| Formula | Space group | Functional | Remark | Result |
|---|---|---|---|---|
| BaCu3P3 | Pm-3n | r2SCAN | - | conventional cell volume 263.9 Å³; number of formula units Z 2 |
| Mn2IrAl | Pm | r2SCAN | - | conventional cell volume (4 atoms) 56.12 Å³ |
| Hf5C4O | R-3m | SOGGA | - | conventional cell volume (hexagonal axes) 361.3 Å³; number of formula units Z 3 |
| CsSrBr2Cl | Pm | rev-vdW-DF2 | - | conventional cell volume (5 atoms) 201.3 Å³ |
| Rb2PtGeTe4 | I4/mcm | r2SCANh | - | conventional cell volume (Z = 4) 1119 Å³; volume per atom 34.97 Å³ |
| HgMnS2 | P3m1 | MACE-MPA-0 (machine-learned potential) | not the ground state | conventional cell volume 98.84 Å³; number of atoms in the cell 4 |
| Sr7Ga4HfTa4O24 | R3 | r2SCAN | - | conventional cell volume (hexagonal axes) 1502 Å³; number of atoms in the cell 120 |
| AuCoIn2Sn6 | C2 | PBEsol | - | conventional cell volume 458.8 Å³; number of atoms in the cell 20 |